{"compound": "tetragonal BaNdFe2O5", "space_group": "#123", "method": "r²SCAN+U shifted to the HSE06 gap", "remark": "4f levels left out", "calculated blueshift of the absorption onset from the bandgap [eV]": 0.11}